(N2H6)(BF4)2 [P-1]
functional: r2SCAN+rVV10
electron occupation of the 2p subshell per fluorine atom: 5.6
fluorine 2p band centre (filled states only, valence band top at zero): -1.85 eV

C3H5N5O2 [C2/c]
functional: r2SCAN+rVV10
electron occupation of the 2p subshell per nitrogen atom: 3.4
nitrogen 2p band centre (filled states only, valence band top at zero): -5.09 eV

La2Au15Sn2 [R-3m]
functional: r2SCAN
electron occupation of the 5s subshell per tin atom: 1.6
EF-referenced center of mass of the occupied Sn 5s partial DOS: -7.22 eV
electron occupation of the 5p subshell per tin atom: 2.8
EF-referenced center of mass of the occupied Sn 5p partial DOS: -3.55 eV

BaSn2Bi [Cm]
functional: r2SCAN+rVV10
electron occupation of the 6s subshell per bismuth atom: 1.9
EF-referenced center of mass of the occupied Bi 6s partial DOS: -10.75 eV
electron occupation of the 6p subshell per bismuth atom: 3.5
EF-referenced center of mass of the occupied Bi 6p partial DOS: -2.37 eV

V4WIr5 [P4/mmm]
functional: r2SCAN
electron occupation of the 3d subshell per vanadium atom: 3.8
EF-referenced center of mass of the occupied V 3d partial DOS: -2.21 eV
electron occupation of the 5d subshell per tungsten atom: 4.9
EF-referenced center of mass of the occupied W 5d partial DOS: -3.33 eV
electron occupation of the 5d subshell per iridium atom: 7.9
EF-referenced center of mass of the occupied Ir 5d partial DOS: -3.60 eV

ScZr4As5 [Immm]
functional: r2SCAN
electron occupation of the 4p subshell per arsenic atom: 3.9
EF-referenced center of mass of the occupied As 4p partial DOS: -3.93 eV

Ac3Mg2VO9 [P-3m1]
functional: r2SCAN
electron occupation of the 6d subshell per actinium atom: 1.1
actinium 6d band centre (filled states only, valence band top at zero): -2.84 eV
electron occupation of the 5f subshell per actinium atom: 0.4
actinium 5f band centre (filled states only, valence band top at zero): -2.40 eV
electron occupation of the 3d subshell per vanadium atom: 2.8
vanadium 3d band centre (filled states only, valence band top at zero): -4.40 eV

LaSi2P6 [Cmc21]
functional: r2SCAN
electron occupation of the 5d subshell per lanthanum atom: 1.9
lanthanum 5d band centre (filled states only, valence band top at zero): -2.79 eV
electron occupation of the 4f subshell per lanthanum atom: 0.2
lanthanum 4f band centre (filled states only, valence band top at zero): -1.61 eV
electron occupation of the 3p subshell per silicon atom: 2.4
electron occupation of the 3p subshell per phosphorus atom: 3.6

Ag2Au2Sn [P4/mbm]
functional: r2SCAN
electron occupation of the 4d subshell per silver atom: 9.8
EF-referenced center of mass of the occupied Ag 4d partial DOS: -4.61 eV
electron occupation of the 5d subshell per gold atom: 9.7
EF-referenced center of mass of the occupied Au 5d partial DOS: -4.56 eV
electron occupation of the 5s subshell per tin atom: 1.7
EF-referenced center of mass of the occupied Sn 5s partial DOS: -7.05 eV

Na2BiInCl6 [R3]
functional: r2SCAN+rVV10
electron occupation of the 6s subshell per bismuth atom: 2.0
bismuth 6s band centre (filled states only, valence band top at zero): -9.71 eV
electron occupation of the 6p subshell per bismuth atom: 1.8
electron occupation of the 5s subshell per indium atom: 1.9
indium 5s band centre (filled states only, valence band top at zero): -1.72 eV
electron occupation of the 5p subshell per indium atom: 0.7

TiCuSn4 [P4/mcc]
functional: r2SCAN
electron occupation of the 5p subshell per tin atom: 2.6
EF-referenced center of mass of the occupied Sn 5p partial DOS: -3.26 eV

BiCo3O8 [C2/m]
functional: r2SCAN+U
electron occupation of the 6s subshell per bismuth atom: 1.2
bismuth 6s band centre (filled states only, valence band top at zero): -8.96 eV
electron occupation of the 6p subshell per bismuth atom: 1.0
bismuth 6p band centre (filled states only, valence band top at zero): -4.29 eV
electron occupation of the 3d subshell per cobalt atom: 7.0
cobalt 3d band centre (filled states only, valence band top at zero): -3.13 eV

Rh4Sn3Bi [Pm]
functional: r2SCAN
electron occupation of the 6s subshell per bismuth atom: 1.7
EF-referenced center of mass of the occupied Bi 6s partial DOS: -11.51 eV
electron occupation of the 6p subshell per bismuth atom: 3.0
EF-referenced center of mass of the occupied Bi 6p partial DOS: -3.70 eV

La5As4Se [Immm]
functional: r2SCAN+rVV10
electron occupation of the 5d subshell per lanthanum atom: 1.9
electron occupation of the 4f subshell per lanthanum atom: 0.2
EF-referenced center of mass of the occupied La 4f partial DOS: -2.07 eV
electron occupation of the 4s subshell per arsenic atom: 1.5
EF-referenced center of mass of the occupied As 4s partial DOS: -10.27 eV
electron occupation of the 4p subshell per arsenic atom: 3.8

Y2Ni2Pt [Immm]
functional: r2SCAN
electron occupation of the 4d subshell per yttrium atom: 2.1
EF-referenced center of mass of the occupied Y 4d partial DOS: -2.59 eV
electron occupation of the 3d subshell per nickel atom: 8.9
EF-referenced center of mass of the occupied Ni 3d partial DOS: -1.88 eV
electron occupation of the 5d subshell per platinum atom: 9.0
EF-referenced center of mass of the occupied Pt 5d partial DOS: -3.65 eV

K2AgBiF6 [P21/c]
functional: r2SCAN
electron occupation of the 6p subshell per bismuth atom: 1.0
bismuth 6p band centre (filled states only, valence band top at zero): -5.25 eV
electron occupation of the 2p subshell per fluorine atom: 5.7
fluorine 2p band centre (filled states only, valence band top at zero): -3.88 eV

Zr6RuAl2 [P-62m]
functional: r2SCAN
electron occupation of the 4d subshell per zirconium atom: 3.0
EF-referenced center of mass of the occupied Zr 4d partial DOS: -1.56 eV
electron occupation of the 4d subshell per ruthenium atom: 7.4
EF-referenced center of mass of the occupied Ru 4d partial DOS: -2.73 eV
electron occupation of the 3p subshell per aluminum atom: 2.4
EF-referenced center of mass of the occupied Al 3p partial DOS: -1.98 eV

FeCo6Ge3 [P21/m]
functional: r2SCAN
electron occupation of the 3d subshell per iron atom: 6.6
EF-referenced center of mass of the occupied Fe 3d partial DOS: -3.68 eV
electron occupation of the 3d subshell per cobalt atom: 7.9
EF-referenced center of mass of the occupied Co 3d partial DOS: -2.64 eV
electron occupation of the 4s subshell per germanium atom: 1.4
EF-referenced center of mass of the occupied Ge 4s partial DOS: -9.99 eV

Ag3Al4 [I4mm]
functional: r2SCAN
electron occupation of the 4d subshell per silver atom: 9.8
EF-referenced center of mass of the occupied Ag 4d partial DOS: -5.62 eV
electron occupation of the 3p subshell per aluminum atom: 2.3
EF-referenced center of mass of the occupied Al 3p partial DOS: -4.23 eV

Zn4Be3Si3O12S [P-43n]
functional: r2SCAN
electron occupation of the 3p subshell per sulfur atom: 5.2
sulfur 3p band centre (filled states only, valence band top at zero): -1.38 eV

NiPt5Ga2 [Pbam]
functional: r2SCAN
electron occupation of the 4p subshell per gallium atom: 2.2
EF-referenced center of mass of the occupied Ga 4p partial DOS: -4.88 eV

LaNi9Ge4 [I4/mcm]
functional: r2SCAN
electron occupation of the 4s subshell per germanium atom: 1.4
EF-referenced center of mass of the occupied Ge 4s partial DOS: -9.69 eV
electron occupation of the 4p subshell per germanium atom: 3.1
EF-referenced center of mass of the occupied Ge 4p partial DOS: -4.37 eV

CaCo2Si3 [Cmcm]
functional: r2SCAN
electron occupation of the 3d subshell per cobalt atom: 8.1
EF-referenced center of mass of the occupied Co 3d partial DOS: -2.32 eV
electron occupation of the 3p subshell per silicon atom: 3.1
EF-referenced center of mass of the occupied Si 3p partial DOS: -4.52 eV

C15H15NO4S [P-1]
functional: r2SCAN+rVV10
electron occupation of the 2p subshell per carbon atom: 2.8
carbon 2p band centre (filled states only, valence band top at zero): -4.72 eV
electron occupation of the 1s subshell per hydrogen atom: 0.7
hydrogen 1s band centre (filled states only, valence band top at zero): -5.47 eV
electron occupation of the 2p subshell per oxygen atom: 4.7
oxygen 2p band centre (filled states only, valence band top at zero): -4.13 eV